First-principles data

ScV2Al4 [#139]; DFT (PBEsol); net moment per formula unit: 0.00 μB
C18H18Cu3N18Na2O6 [#2]; r²SCAN+rVV10; net moment per formula unit: 3.00 μB
Ba3Nb2MoO9 [#164]; r²SCAN+U; net moment per formula unit: 2.00 μB
LuU4O4S5 [#139]; r2SCAN meta-GGA; net moment per formula unit: 8.88 μB
CoPt2Ni5 [#139]; MS0; net moment per formula unit: 6.26 μB
NaAuUSe3 [#63]; r²SCAN+rVV10; net moment per formula unit: 0.00 μB
NaOCN (sodium cyanate) [#82]; DFT (PBE); net moment per formula unit: 0.00 μB
CsNdO2 [P63/mmc]; r²SCAN+rVV10 (remark: 4f moments left out); net moment per formula unit: 0.00 μB
CsMo3S3 [#176]; r²SCAN+rVV10; net moment per formula unit: 0.00 μB
BaPdCl4 [#140]; r²SCAN+rVV10; net moment per formula unit: 0.00 μB
CoMoO3(SeO3)·H2O [P-1]; r²SCAN+U; net moment per formula unit: 0.00 μB
ZnPd(CN)2 [Cmcm]; DFT (PBEsol); net moment per formula unit: 0.00 μB
YZrN [#187]; r2SCAN meta-GGA; net moment per formula unit: 0.00 μB
Sc2MoB5 [#63]; r2SCAN meta-GGA; net moment per formula unit: 0.00 μB
CoO(OH) (cobalt oxyhydroxide) [#156]; r²SCAN+rVV10; net moment per formula unit: 0.00 μB
Pd2Se3 [#166]; optB86b-vdW; net moment per formula unit: 0.00 μB
Y6Co2Ru [#71]; r2SCAN meta-GGA; net moment per formula unit: 0.56 μB
La2MnCo2 [#71]; r2SCAN meta-GGA; net moment per formula unit: 0.00 μB
coesite (silica) [#15]; r²SCAN+rVV10; net moment per formula unit: 0.00 μB
Sc6IrCo5 [Cmmm]; r2SCAN meta-GGA (remark: other calculations of this phase find no net moment); net moment per formula unit: 1.36 μB
Sr2Li2CoO2Se2 [#139]; r2SCAN meta-GGA (remark: another spin order may be lower); net moment per formula unit: 2.34 μB
Ti6Fe3CoZn2 [#107]; DFT (PBEsol) (remark: another spin order may be lower); net moment per formula unit: 0.71 μB
CsRh28Te4 [#123]; r²SCAN+rVV10; net moment per formula unit: 0.00 μB
VInF3 [#221]; DFT-LDA; net moment per formula unit: 0.00 μB